First-principles data

tetragonal praseodymium oxybromide (space group #129), O-on-Br antisite; r2SCAN+rVV10 with HSE06 band edges; no-phonon line energy for electron trapping by the defect in charge state 0 3.45 eV; lattice relaxation energy for electron capture by the 0 charge state 1.23 eV; average vibrational quantum for electron capture by a centre of charge 0 37 meV; lower bound on the Huang–Rhys factor S for electron capture in charge state 0 33.4; emission peak energy for radiative electron capture in charge state 0 2.23 eV
zinc-blende Ge0.5Si0.5, Ge interstitial; r2SCAN with HSE06 band edges; zero-phonon energy for hole capture at a centre of charge +1 0.55 eV; Franck-Condon shift dFC for capture of a hole by a center of charge +1 0.10 eV; emission peak energy for radiative hole capture in charge state +1 0.45 eV; spectral width of the emission at room temperature (h⁺ capture, initial q = +1) 0.17 eV
orthorhombic scandium oxychloride (space group #59), Zr replacing Sc; r2SCAN+rVV10 with HSE06 band edges; zero-phonon energy for hole capture at a centre of charge 0 4.81 eV; Franck-Condon shift dFC for capture of a hole by a center of charge 0 0.87 eV; mean phonon energy ħω for hole capture at q = 0 60 meV; S (Huang–Rhys, lower bound) for h⁺ capture at q = 0 14.4; classical hole capture barrier (q = 0) 4.44 eV; emission peak energy for radiative hole capture in charge state 0 3.94 eV
orthorhombic BaIn2Se4 (space group #70), Fe replacing In, Wyckoff site 32h, x = 0.09, y = 0.3, z = 0.25; r2SCAN+rVV10 with HSE06 band edges (remark: further charges may be stable); zero-phonon energy for hole capture at a centre of charge -1 1.80 eV; Franck-Condon shift dFC for capture of a hole by a center of charge -1 0.25 eV; mean phonon energy ħω for hole capture at q = -1 19 meV; S (Huang–Rhys, lower bound) for h⁺ capture at q = -1 13.1; classical hole capture barrier (q = -1) 2.39 eV; emission peak energy for radiative hole capture in charge state -1 1.55 eV
triclinic NdMoO4Br (space group #2), Mo-on-Nd antisite, Wyckoff position 2i (0.1, 0.36, 0.23); r2SCAN with HSE06 band edges (remark: further charges may be stable); no-phonon line energy for electron trapping by the defect in charge state +1 1.90 eV; lattice relaxation energy for electron capture by the +1 charge state 0.78 eV; average vibrational quantum for electron capture by a centre of charge +1 62 meV; classical barrier for nonradiative electron capture in the +1 charge state 0.40 eV; emission peak energy for radiative electron capture in charge state +1 1.12 eV; full width at half maximum of the emission band at room temperature for electron capture at charge +1 0.57 eV
rhombohedral ordered Mg0.5Zn0.5Se0.5S0.5 (space group #160), Li replacing Zn; r2SCAN with HSE06 band edges (remark: further charges may be stable); no-phonon line energy for electron trapping by the defect in charge state 0 2.42 eV
monoclinic zirconium dioxide, B replacing Zr; r2SCAN with HSE06 band edges; no-phonon line energy for electron trapping by the defect in charge state 0 4.16 eV; lattice relaxation energy for electron capture by the 0 charge state 1.26 eV; average vibrational quantum for electron capture by a centre of charge 0 61 meV; lower bound on the Huang–Rhys factor S for electron capture in charge state 0 20.6; classical barrier for nonradiative electron capture in the 0 charge state 1.68 eV; emission peak energy for radiative electron capture in charge state 0 2.91 eV
orthorhombic Si2(CN2)N2 (space group #41), Sn replacing C; r2SCAN with HSE06 band edges (remark: further charges may be stable); no-phonon line energy for electron trapping by the defect in charge state 0 3.02 eV; lattice relaxation energy for electron capture by the 0 charge state 1.47 eV; average vibrational quantum for electron capture by a centre of charge 0 60 meV; lower bound on the Huang–Rhys factor S for electron capture in charge state 0 24.5; classical barrier for nonradiative electron capture in the 0 charge state 0.41 eV; emission peak energy for radiative electron capture in charge state 0 1.55 eV
tetragonal CaCuSF (space group #129), F-site vacancy; r2SCAN with HSE06 band edges; zero-phonon energy for hole capture at a centre of charge 0 2.10 eV; Franck-Condon shift dFC for capture of a hole by a center of charge 0 0.84 eV; mean phonon energy ħω for hole capture at q = 0 29 meV; S (Huang–Rhys, lower bound) for h⁺ capture at q = 0 28.9; classical hole capture barrier (q = 0) 0.47 eV; emission peak energy for radiative hole capture in charge state 0 1.26 eV
Cs2NaErCl6 (space group Fm-3m), interstitial H; r2SCAN+rVV10 with HSE06 band edges; zero-phonon energy for hole capture at a centre of charge -1 3.47 eV; Franck-Condon shift dFC for capture of a hole by a center of charge -1 1.53 eV; mean phonon energy ħω for hole capture at q = -1 40 meV; S (Huang–Rhys, lower bound) for h⁺ capture at q = -1 38.5; classical hole capture barrier (q = -1) 0.62 eV; emission peak energy for radiative hole capture in charge state -1 1.94 eV
monoclinic PtN2S2 (space group #12), Si replacing N; r2SCAN+rVV10 with HSE06 band edges; zero-phonon energy for hole capture at a centre of charge -1 2.12 eV; Franck-Condon shift dFC for capture of a hole by a center of charge -1 0.35 eV; mean phonon energy ħω for hole capture at q = -1 34 meV; S (Huang–Rhys, lower bound) for h⁺ capture at q = -1 10.4; classical hole capture barrier (q = -1) 2.20 eV; emission peak energy for radiative hole capture in charge state -1 1.76 eV
triclinic AgBi3O2(PO4)2 (space group #1), H interstitial; r2SCAN with HSE06 band edges; zero-phonon energy for hole capture at a centre of charge 0 2.73 eV; Franck-Condon shift dFC for capture of a hole by a center of charge 0 1.19 eV; mean phonon energy ħω for hole capture at q = 0 46 meV; S (Huang–Rhys, lower bound) for h⁺ capture at q = 0 25.8; classical hole capture barrier (q = 0) 0.50 eV; emission peak energy for radiative hole capture in charge state 0 1.55 eV